DFT results

r2SCAN run on yttrium borate in R-3c, temperature: 300 finished: lattice thermal conductivity along the c axis at 300 K (BTE, r2SCAN) = 6.48 W/(m K)
r2SCAN run on WMgSiO6 in P312, temperature: 300, grain: 20 finished: lattice thermal conductivity along the c axis at 300 K (BTE, r2SCAN) = 22.09 W/(m K)
r2SCAN run on rhombohedral lanthanum tungsten nitride, temperature: 300 finished: lattice thermal conductivity along the c axis at 300 K (BTE, r2SCAN) = 6.86 W/(m K)
r2SCAN run on Ge2ON2 in Cmc2_1, temperature: 300, grain: 20 finished: lattice thermal conductivity along the c axis at 300 K (BTE, r2SCAN) = 49.69 W/(m K)
r2SCAN+rVV10 run on Ga4ZnP4S in R3m, temperature: 300 finished: lattice thermal conductivity along the c axis at 300 K (BTE, r2SCAN) = 34.27 W/(m K)
r2SCAN run on Mg6LuKS8 in P-3m1, temperature: 300 finished: lattice thermal conductivity along the c axis at 300 K (BTE, r2SCAN) = 2.51 W/(m K)
r2SCAN+rVV10 run on CdTlKSe3 in Cc, temperature: 300 finished: lattice thermal conductivity along the c axis at 300 K (BTE, r2SCAN) = 0.30 W/(m K)
r2SCAN run on Hf8AgLaCa2Ba4O24 in Pm, temperature: 300 finished: lattice thermal conductivity along the c axis at 300 K (BTE, r2SCAN) = 1.86 W/(m K)
r2SCAN run on KSi2As3 in C2/c, temperature: 300 finished: lattice thermal conductivity along the c axis at 300 K (BTE, r2SCAN) = 0.42 W/(m K)
r2SCAN run on ScYTe2Se2 in P2_1, temperature: 300 finished: lattice thermal conductivity along the c axis at 300 K (BTE, r2SCAN) = 1.00 W/(m K)
r2SCAN+rVV10 run on BaTl2Se2 in R-3m, temperature: 300 finished: lattice thermal conductivity along the c axis at 300 K (BTE, r2SCAN) = 0.90 W/(m K)
r2SCAN+rVV10 run on Ga2BeGeP4 in I-42m, temperature: 300 finished: lattice thermal conductivity along the c axis at 300 K (BTE, r2SCAN) = 47.38 W/(m K), increase in lattice thermal conductivity on isotopic purification at 300 K (dispersion-corrected r2SCAN) = 8.1 %